Simulation summary

At the revPBE level, RbPSe6 [Pca2_1] (remark: it relaxed far from the starting structure) shows a unit cell volume (Z = 4) of 1428 Å³.
At the r2SCAN+rVV10 level, BiBS3 [P63] shows a unit cell volume (Z = 2) of 225.1 Å³ and a volume per atom of 22.51 Å³.
At the HSE06 level, Lu3V8PO24 [P1] shows a unit cell volume of 403.2 Å³ and a number of atoms in the cell of 36.
At the HSE06 level, Ag3PS4 [Pmn2_1] shows a unit cell volume of 351.9 Å³ and a number of formula units Z of 2.
At the HSE06 level, GdFe2Si2 [I4/mmm] (remark: doubtful) shows a unit cell volume (Z = 2) of 151.8 Å³ and a volume per atom of 15.18 Å³.
According to PET-MAD-S 1.6 (machine-learned potential), B2NAs [C2/m] (remark: doubtful: it relaxed to a cell whose proportions differ from the given one's by over 8%) has a unit cell volume (Z = 4) of 171.0 Å³.
According to PBE, BAl2As3 [I-4m2] has a unit cell volume (Z = 2) of 242.1 Å³.
At the r²SCAN level, TiSnO3 [P-31c] shows a unit cell volume (Z = 4) of 322.6 Å³ and a volume per atom of 16.13 Å³.
According to r2SCAN+U, Li4Ni3Pd3Nb2O16 [Cm] has a unit cell volume of 590.8 Å³ and a number of formula units Z of 2.
At the r²SCAN level, La2OSe2 [P2_1/c] shows a unit cell volume of 496.0 Å³ and a number of formula units Z of 4.
At the MEAM (force field) level, Mn2Fe9Co [P-6m2] shows a unit cell volume (Z = 1) of 141.5 Å³ and a volume per atom of 11.80 Å³.
At the PBEsol level, Sn2BeCd3Se6 [P3m1] shows a unit cell volume (12 atoms) of 342.6 Å³.
According to PET-OMat-S (machine-learned potential), Zr6MnBi2 [P-62m] has a unit cell volume of 201.0 Å³ and a number of atoms in the cell of 9.
At the PET-OMAD-S (machine-learned potential) level, TaNbN [P31m] shows a unit cell volume of 118.4 Å³ and a number of formula units Z of 3.
At the PBEsol level, Ag4Ni [Fmmm] shows a unit cell volume (Z = 4) of 306.9 Å³.
According to MACE-MPA-0 (machine-learned potential), In4AlGaN4Sb2 [P1] has a unit cell volume of 222.5 Å³, a number of atoms in the cell of 12 and a volume per atom of 18.54 Å³.
At the HSE12 level, AuPd [P-6m2] shows a unit cell volume of 32.56 Å³, a number of formula units Z of 1 and a volume per atom of 16.28 Å³.
According to PBEsol, YH3 [Pmmn] has a unit cell volume (Z = 2) of 68.06 Å³.
According to r2SCAN+D4, IrTeI [Pnma] has a unit cell volume of 319.1 Å³, a number of atoms in the cell of 12 and a volume per atom of 26.59 Å³.
According to PW91, simple cubic Ge [Pm-3m] has a unit cell volume (1 atom) of 19.96 Å³.
At the r2SCANh level, Cu16MgHg7Ge8S32 [Cm] shows a unit cell volume of 2533 Å³ and a number of formula units Z of 2.
At the MACE-MPA-0 (machine-learned potential) level, FeCo2Al [P4/mmm] shows a unit cell volume (4 atoms) of 46.61 Å³ and a volume per atom of 11.65 Å³.
At the PBE level, A15 Nb3Si [Pm-3n] shows a unit cell volume of 133.6 Å³ and a number of atoms in the cell of 8.
At the r²SCAN level, Eu(TeO3)Br [Pnma] shows a unit cell volume of 509.3 Å³ and a number of formula units Z of 4.
At the r²SCAN level, CdZn4Te4S [Imm2] shows a unit cell volume of 556.0 Å³ and a number of formula units Z of 2.
According to EAM (force field), Pt4NiCu5 [C2/m] has a unit cell volume of 246.8 Å³, a number of atoms in the cell of 20 and a volume per atom of 12.34 Å³.
According to r2SCAN+rVV10, Hf2TaCl [R-3m] has a unit cell volume (hexagonal axes, 24 atoms) of 496.6 Å³.
According to PBEsol, CuZr [Cm] has a unit cell volume (16 atoms) of 270.3 Å³.
At the r2SCAN+rVV10 level, Cu2MgSiS4 [I-42m] shows a unit cell volume (Z = 2) of 294.2 Å³ and a volume per atom of 18.39 Å³.
At the r²SCAN level, V3IrRh [I4mm] shows a unit cell volume of 136.0 Å³ and a number of atoms in the cell of 10.
At the r2SCAN+rVV10 level, Ir3Te5Se [P31m] shows a unit cell volume of 212.6 Å³ and a number of formula units Z of 1.
At the LDA level, Ga2AlN3 [P3m1] shows a unit cell volume (6 atoms) of 65.25 Å³.